Ca$_{2}$Zn$_{4}$Ga$_{3}$Sn (No. 115) was studied in r²SCAN, where its electrons per atom (filled shells, Zn 3d) equals 10, its band centre from the Fermi level (filled shells, Zn 3d) equals -7.57 eV, its electrons per atom (filled shells, Ga 4s) equals 1.5, its band centre from the Fermi level (filled shells, Ga 4s) equals -6.38 eV, its electrons per atom (filled shells, Ga 4p) equals 3.2 and its band centre from the Fermi level (filled shells, Ga 4p) equals -2.58 eV. stannite copper zinc germanium sulfide (No. 121) (T = 600 K) was studied in r²SCAN, where its median free path (heat carriers) equals 67 nm, its median speed (heat carriers) equals 2.7 km/s and its median lifetime (heat carriers) equals 24 ps. La-vacancy-assisted migration of La-site Y in hexagonal lanthana (No. 164) (q=-3) was studied in HSE06, where its migration barrier (within the (0 0 1) plane) equals 1.91 eV and its top of the highest hop in which the guest moves equals 1.91 eV. Electrons in SrSnGeO5 (C2/c) was studied in HSE06 + spin-orbit coupling, where its Seebeck coefficient at 900 K (doping 1e+18 per cm³) equals -501 μV/K, its Seebeck coefficient at 900 K (doping 1e+19 per cm³) equals -306 μV/K and its Seebeck coefficient at 900 K (doping 1e+20 per cm³) equals -130 μV/K. Within r²SCAN+rVV10, a film of Cu(110) [Fm$\bar{3}$m] on BP(110) [F$\bar{4}$3m] is found to have a shortest distance across of 2.09 Å and an interface dipole of -0.904 eV. The (0 0 1) facet of Ag$_{2}$BeGeS$_{4}$ (No. 82) (half a layer of AgBe termination above 2 S, from the bulk band edges) was studied in HSE06, where its surface electron affinity equals 4.24 eV. Within r²SCAN, AgCo$_{2}$S$_{4}$ (No. 227) is found to have an elastic constant (C11) of 150 GPa, an elastic constant (C12) of 92.2 GPa and an elastic constant (C44) of 31.1 GPa. the Nb$_{3}$Ge(111) [Pm$\bar{3}$n]/Si$_{3}$N$_{4}$(0001) [P6$_{3}$/m] interface was studied in r²SCAN+rVV10 with HSE06 band edges (remark: this method failed a lab check: a barrier's change between two metals on one substrate), where its electron barrier equals 4.14 eV and its hole barrier equals 1.65 eV.